{"compound": "Ag2CO3", "space_group": "P21/m", "method": "HSE06 + SOC", "S (undoped, τ ∝ 1/DOS, 900 K) [uV/K]": -891}
{"compound": "CdIn2SnAs4", "space_group": "I-42m, no. 121", "method": "r²SCAN + SOC", "remark": "The undoped crystal's own electrons and holes change the coefficient by 10 μV/K or more up to 10¹⁹ per cm³ at 300 K, up to 10¹⁹ at 600 K and up to 10²⁰ at 900 K, and the second set's often at heavier doping and lower temperature too. Those values, of which some even have their sign reversed, hang on the gap, and on giving electrons and holes the same relaxation time. r2SCAN usually makes a gap too narrow. HSE06 gives these bands a gap of 0.30 eV", "S (undoped, τ ∝ 1/DOS, 300 K) [uV/K]": -35, "S (undoped, τ ∝ 1/DOS, 600 K) [uV/K]": -12, "S (undoped, τ ∝ 1/DOS, 900 K) [uV/K]": -11}
{"compound": "W2SeS3", "space_group": "Pm", "method": "HSE06 + SOC", "S (undoped, τ ∝ 1/DOS, 900 K) [uV/K]": 392}
{"compound": "Ag2HgSiSe2S2", "space_group": "Fmm2, no. 42", "method": "r²SCAN + SOC", "remark": "The undoped crystal's own electrons and holes change the coefficient by 10 μV/K or more up to 10¹⁸ per cm³ at 600 K and up to 10¹⁹ at 900 K, and the second set's often at heavier doping and lower temperature too. Those values, of which some even have their sign reversed, hang on the gap, and on giving electrons and holes the same relaxation time. r2SCAN usually makes a gap too narrow. HSE06 gives these bands a gap of 1.08 eV", "S (undoped, τ ∝ 1/DOS, 300 K) [uV/K]": -746, "S (undoped, τ ∝ 1/DOS, 600 K) [uV/K]": -370, "S (undoped, τ ∝ 1/DOS, 900 K) [uV/K]": -245}
{"compound": "In2S3", "space_group": "I41/amd", "method": "r²SCAN + SOC", "S (undoped, τ ∝ 1/DOS, 900 K) [uV/K]": -735}
{"compound": "Cu2HgSnSe2S2", "space_group": "Fmm2", "method": "HSE06 + SOC", "S (undoped, τ ∝ 1/DOS, 300 K) [uV/K]": -908, "S (undoped, τ ∝ 1/DOS, 600 K) [uV/K]": -438, "S (undoped, τ ∝ 1/DOS, 900 K) [uV/K]": -281}
{"compound": "monoclinic gallium(II) telluride", "space_group": "C2/m, no. 12", "method": "r²SCAN + SOC", "S (undoped, τ ∝ 1/DOS, 600 K) [uV/K]": -289, "S (undoped, τ ∝ 1/DOS, 900 K) [uV/K]": -41}
{"compound": "ordered InAs0.5P0.5", "space_group": "P-4m2, no. 115", "method": "r²SCAN + SOC", "remark": "The undoped crystal's own electrons and holes change the coefficient by 10 μV/K or more up to 10¹⁸ per cm³ at 600 K and up to 10¹⁹ at 900 K, and the second set's often at heavier doping and lower temperature too. Those values hang on the gap, and on giving electrons and holes the same relaxation time. r2SCAN usually makes a gap too narrow. HSE06 gives these bands a gap of 0.81 eV", "S (undoped, τ ∝ 1/DOS, 300 K) [uV/K]": -849, "S (undoped, τ ∝ 1/DOS, 600 K) [uV/K]": -402, "S (undoped, τ ∝ 1/DOS, 900 K) [uV/K]": -253}
{"compound": "Hf2Ni2GaBi", "space_group": "I-42d, no. 122", "method": "r²SCAN + SOC", "remark": "The undoped crystal's own electrons and holes change the coefficient by 10 μV/K or more up to 10¹⁹ per cm³ at 600 K and up to 10²⁰ at 900 K, and the second set's often at heavier doping and lower temperature too. Those values, of which some even have their sign reversed, hang on the gap, and on giving electrons and holes the same relaxation time. HSE06 gives these bands a gap of 0.42 eV", "S (undoped, τ ∝ 1/DOS, 300 K) [uV/K]": -497, "S (undoped, τ ∝ 1/DOS, 600 K) [uV/K]": -258, "S (undoped, τ ∝ 1/DOS, 900 K) [uV/K]": -190}
{"compound": "Nb2Ru3Sn2", "space_group": "R3m, no. 160", "method": "HSE06 + SOC", "S (undoped, τ ∝ 1/DOS, 600 K) [uV/K]": -511, "S (undoped, τ ∝ 1/DOS, 900 K) [uV/K]": -355}
{"compound": "Cd4BeSe5", "space_group": "I-4, no. 82", "method": "r²SCAN + SOC", "S (undoped, τ ∝ 1/DOS, 900 K) [uV/K]": -779}
{"compound": "CaCu2Ge2", "space_group": "I4/mmm, no. 139", "method": "r²SCAN + SOC", "remark": "The undoped crystal's own electrons and holes change the coefficient by 10 μV/K or more up to 10²¹ per cm³ at 300 K, up to 10²¹ at 600 K and up to 10²¹ at 900 K, and the second set's often at heavier doping and lower temperature too. Those values hang on the overlap, and on giving electrons and holes the same relaxation time. r2SCAN can close a real gap", "S (undoped, τ ∝ 1/DOS, 300 K) [uV/K]": -2, "S (undoped, τ ∝ 1/DOS, 600 K) [uV/K]": -3, "S (undoped, τ ∝ 1/DOS, 900 K) [uV/K]": -6}